{"compound": "La4Mg3Fe2", "space_group": "P2/m", "method": "DFT-r2SCAN", "magnetic moment [μB/formula unit]": 0.00}
{"compound": "Ac₂MgO₄", "space_group": "Cmce", "method": "DFT-HSE06", "magnetic moment [μB/formula unit]": 0.00}
{"compound": "Sm5Mg4N7S4", "space_group": "P4/mmm", "method": "r2SCAN+rVV10", "remark": "4f moments left out", "magnetic moment [μB/formula unit]": 0.00}
{"compound": "Y2TiAl3", "space_group": "R-3m", "method": "DFT-r2SCAN", "magnetic moment [μB/formula unit]": 0.00}
{"compound": "Y₃Mg₂", "space_group": "R3̄c", "method": "DFT-r2SCAN", "magnetic moment [μB/formula unit]": 1.2}
{"compound": "V3Si2O8", "space_group": "C2", "method": "r2SCAN+U", "magnetic moment [μB/formula unit]": 0.00}
{"compound": "V₂MoWO₁₀", "space_group": "P4̄", "method": "DFT-r2SCAN", "remark": "another spin order may be lower", "magnetic moment [μB/formula unit]": 2.00}
{"compound": "Ba4Fe6O13", "space_group": "I-43m", "method": "r2SCAN+U", "magnetic moment [μB/formula unit]": 0.00}
{"compound": "Co₃Cu", "space_group": "Pmmn", "method": "DFT-PBEsol", "remark": "another spin order may be lower", "magnetic moment [μB/formula unit]": 4.93}
{"compound": "Fe₄CoRh", "space_group": "F4̄3m", "method": "TPSS", "remark": "another spin order may be lower", "magnetic moment [μB/formula unit]": 11.54}
{"compound": "Cs3Co2S5", "space_group": "C2/m", "method": "DFT-r2SCAN", "magnetic moment [μB/formula unit]": 0.00}
{"compound": "Tl3PS4", "space_group": "Cmc21", "method": "r2SCAN+rVV10", "magnetic moment [μB/formula unit]": 0.00}